Calculated properties

With DFT (PBEsol), we obtain for YCrB4 (Pbam) a mean surface energy of the equilibrium shape of 2.957 J/m², a share of the equilibrium shape on its main form of face of 27 %, a flatness of the equilibrium shape of 1.01, an elongation of the equilibrium shape of 1.04, a sphericity of the equilibrium shape of 0.95 and a formation energy of a 5 nm particle of -0.494 eV per atom. Calculations on CuInSe2 (P-4m2) with r²SCAN+rVV10 yield a mean surface energy of the equilibrium shape of 0.53 J/m², a share of the equilibrium shape on its main form of face of 52 %, a flatness of the equilibrium shape of 1.54, an elongation of the equilibrium shape of 1, a sphericity of the equilibrium shape of 0.89 and a formation energy of a 5 nm particle of -0.427 eV per atom. With DFT (r2SCAN), we obtain for hexagonal Zr₅Si₃O (No. 193) (face: (0 0 1)) a mean surface energy of the equilibrium shape of 1.97 J/m², a share of the equilibrium shape on its main form of face of 42 %, a flatness of the equilibrium shape of 1.23, an elongation of the equilibrium shape of 1, a sphericity of the equilibrium shape of 0.97 and a formation energy of a 5 nm particle of -1.133 eV per atom. With DFT (r2SCAN), we obtain for trigonal PtAg₅ (No. 164) a mean surface energy of the equilibrium shape of 1.04 J/m², a flatness of the equilibrium shape of 1.07, an elongation of the equilibrium shape of 1, a sphericity of the equilibrium shape of 0.93 and a formation energy of a 5 nm particle of 0.116 eV per atom. Calculations on rhombohedral Cs₃Ga₁₃As₁₀ (No. 148) with r²SCAN+rVV10 yield a mean surface energy of the equilibrium shape of 0.68 J/m², a share of the equilibrium shape on its main form of face of 20 %, a flatness of the equilibrium shape of 1.07, an elongation of the equilibrium shape of 1, a sphericity of the equilibrium shape of 0.96 and a formation energy of a 5 nm particle of -0.291 eV per atom.